DFT results

tetragonal Ti$_{4}$CuZn$_{5}$ in No. 123 was studied in DFT (r2SCAN), where its volume scaling exponent of the magnetic moment equals 0.83 and its modulus of hydrostatic compression equals 118 GPa. The (110) surface of NaLiZnSe2 in C2/m (7.6 Å film) was studied in hybrid DFT (HSE06), where its theoretical minimum direct band gap equals 3.219 eV. TeSe2 in C2 was studied in r2SCAN and r2SCAN+rVV10, where its ω$_{LO}$,max equals 195 cm^-1. Within DFT (r2SCAN), trigonal Ca$_{2}$PtZn$_{6}$ in No. 164 is found to have an absolute value of eQV_zz/h at the zinc nucleus of 10.2 MHz and a highest-frequency Zn NQR line of 2.82 MHz. Cu2Mg(PO4)2 in C2 was studied in r2SCAN shifted to the HSE06 gap, where its RI at 589 nm (along b) equals 1.71, its RI at 589 nm (vibration direction 46° from a) equals 1.81 and its refractive index at 589 nm at 20° to the c axis equals 1.85. FeCo2Ge2 in Pmma was studied in optB86b-vdW, where its near-Fermi-level density of states (DOS, window half-width ≈ 0.4 eV) equals 0.884 states/eV per atom, its degree of spin polarisation around E$_{F}$ equals -30.23 % and its largest local spin magnetic moment μ$_{spin}$ equals 2.115 Bohr magnetons. monoclinic InAl$_{2}$NAsP in No. 6 ((1,1) superlattice) was studied in PET-MAD-S 1.6 (machine-learned potential), where its formation energy per atom equals -0.52 eV/atom. monoclinic Fe$_{2}$VS$_{4}$ in No. 8 was studied in r2SCAN shifted to the HSE06 gap, where its theoretical absorption onset relative to the band gap equals 0.01 eV, its direct absorption edge (α = 10 μm⁻¹) equals 1.25 eV, its absorption coefficient at 589 nm from direct transitions equals 49 per μm and its ideal solar cell efficiency for a 0.5 μm thick absorber with direct absorption only equals 31.1 %.